Calculated properties

Q: What does PET-OMat-S (machine-learned potential) give for GaNi4SnTi2 in P4/mmm, tetragonal?
A: The unit cell volume (8 atoms) is 110.1 Å³ and the volume per atom is 13.76 Å³.

Q: What does DFT (r2SCAN) give for BiNaO6Zr2 in R3, rhombohedral?
A: The cell volume V (hexagonal axes) is 409.9 Å³ and the number of atoms in the cell is 30.

Task: estimate the vdW-DF3-opt2 result for BaNb4O6 in P4/mmm, tetragonal.
Answer: unit-cell volume 143.8 Å³, number of formula units Z 1 and volume per atom 13.07 Å³

Task: estimate the DFT (r2SCAN) result for Cl2Mg in Pa-3, cubic.
Answer: unit cell volume 242.3 Å³ and number of atoms in the cell 12

Task: estimate the PW91 result for GaP.
Answer: unit cell volume (8 atoms) 169.9 Å³ and volume per atom 21.23 Å³

Task: estimate the DFT-PBEsol result for Cs2O4U in I4/mmm, tetragonal.
Answer: conventional cell volume 283.4 Å³, number of formula units Z 2 and volume per atom 20.24 Å³

Task: estimate the PET-OMAD-S (machine-learned potential) result for Ba6S5 in C2/m, monoclinic.
Answer: volume of the unit cell 755.7 Å³ and number of atoms in the cell 22

Task: estimate the PET-OMat-S (machine-learned potential) result for Ti3VB4 in Pm.
Answer: unit cell volume 82.06 Å³ and number of atoms in the cell 8

Task: estimate the DFT (r2SCAN) result for GaIn3Se4 in I-42m, tetragonal.
Answer: volume of the unit cell 436.0 Å³ and number of formula units Z 2

Q: What does DFT (r2SCAN) give for CsY(SeO4)2 in P-3?
A: The unit cell volume (12 atoms) is 230.2 Å³ and the volume per atom is 19.18 Å³.

Q: What does DFT-PBEsol give for ε-Bi2O3 in Pccn, orthorhombic?
A: The cell volume is 349.5 Å³, the number of atoms in the cell is 20 and the volume per atom is 17.47 Å³.

Task: estimate the DFT-PBEsol result for PRbZn in P4/nmm, tetragonal.
Answer: conventional cell volume 140.9 Å³ and number of formula units Z 2

Task: estimate the DFT-PBEsol result for In2Se in C2/m, monoclinic.
Answer: unit cell volume 317.2 Å³ and number of formula units Z 4

Q: What does DFT (r2SCAN) give for IrAlSi in P21/m?
A: The conventional cell volume is 101.1 Å³, the number of formula units Z is 2 and the volume per atom is 16.85 Å³.

Q: What does DFT (r2SCAN) give for BaGd2Se4 in Fd-3m, cubic?
A: The volume of the conventional unit cell (56 atoms) is 1944 Å³.

Q: What does SevenNet-l3i5 (machine-learned potential) give for BaSb2Ti in I4/mmm, tetragonal?
A: The cell volume V is 500.8 Å³ and the number of formula units Z is 4.